rev-vdW-DF2 run on Sb2Ga2SSe5 in P-3m1 finished: unit-cell volume (10 atoms) = 240.1 Å³
revTPSS run on YCo3 in R-3m finished: unit-cell volume (hexagonal axes) = 503.6 Å³, number of formula units Z = 9
r²SCANh run on K4TiMn2As4 in I-42m finished: unit-cell volume = 606.1 Å³, number of atoms in the cell = 22, volume per atom = 27.55 Å³
r²SCAN+rVV10 run on Ta₄In₁₁Sc₁₂CsSe₃₆ in #12 finished: unit-cell volume = 3702 Å³, number of formula units Z = 2
PBEsol run on CuSrSb in #194 finished: unit-cell volume (Z = 2) = 151.0 Å³, volume per atom = 25.17 Å³
PBE run on Co₆Fe₅TiDy in #44 finished: unit-cell volume (Z = 2) = 329.9 Å³
PBEsol run on K3SbBi2O9 in P4/mmm finished: unit-cell volume (Z = 1) = 212.5 Å³
r2SCAN run on Cu₄PtLa in #187 finished: unit-cell volume (Z = 1) = 97.26 Å³
PET-MAD-S 1.6 (machine-learned potential) run on WRuO4 in Cmmm finished: unit-cell volume = 130.7 Å³, number of formula units Z = 2
GFN1-xTB (tight binding) run on PbGe₉ in #119 finished: unit-cell volume = 516.3 Å³, number of atoms in the cell = 20
PBE run on FeMoCsP₂ in #119 finished: unit-cell volume (10 atoms) = 231.8 Å³
PBE+D3(BJ) run on VMoS₃Se in #156 finished: unit-cell volume = 104.6 Å³, number of atoms in the cell = 6